With r2SCAN meta-GGA, we obtain for tetragonal B2 Mn5 Si1 [I4/mcm] a mean linear thermal expansion (1000 K) of 13.3 ppm/K and a mean linear thermal expansion (1300 K) of 13.5 ppm/K.
Calculations on the (110) face of orthorhombic Au1 In5 Sr2 [Cmcm] with r2SCAN meta-GGA yield a work function of 3.2 eV.
Calculations on cubic Ga1 Ir7 [Fm-3m] with r2SCAN meta-GGA yield a formation energy of -0.1 eV/atom.
With r2SCAN meta-GGA, we obtain for orthorhombic Li2 Mg2 O12 S3 [Pbcn] an electron density of states mass of 0.58 m_e, an effective density of conduction states at 300 K of 1.1e+19 per cm³, a distance to the next conduction band of 0.76 eV, a hole mass of 4.1 m_e, a hole density of states mass of 4.2 m_e and an effective density of valence states at 300 K of 2.2e+20 per cm³.